Computed values

Q: What does DFT-PBEsol give for AlGaLiZn₂ (I4̄m2)?
A: The unit cell volume (Z = 2) is 171.4 Å³ and the volume per atom is 17.14 Å³.

Q: What does r2SCAN+rVV10 give for BaCo₂In₉ (P6/mmm)?
A: The volume of the conventional unit cell is 277.0 Å³ and the number of atoms in the cell is 12.

Task: estimate the DFT-PBE result for CuF₇Pb (Imma).
Answer: cell volume V 621.4 Å³, number of formula units Z 4 and volume per atom 17.26 Å³

Q: What does SevenNet-0 (machine-learned potential) give for cubic CMo?
A: The unit-cell volume (Z = 4) is 83.95 Å³.